r²SCAN+rVV10 with HSE06 band edges run on ScSbSe3 (P21/m), Mg on Sc's site, in the growth that favours it most finished: energy of formation for net charge 0 with the electron chemical potential at the VBM = 0.06 eV, energy of formation for net charge -1 with the electron chemical potential at the VBM = 0.09 eV
DFT-PBEsol run on intermetallic TiNbNi₂Al₄ (Pmm2) (remark: without LO-TO splitting) finished: highest optical phonon frequency at Γ = 386 cm^-1
EAM (force field) run on intermetallic Pd₂Al₃ (P6₃/mmc), at 6 GPa (remark: doubtful: it relaxed to a cell whose proportions differ from the given one's by over 8%) finished: average volume per atom = 17.3 Å³/atom
DFT-HSE06 run on zinc-blende CdTe (F-43m), W on Cd's site finished: (2+/+) charge transition level above the VBM = 0.72 eV, (2+/+) charge transition level below the CBM = 0.86 eV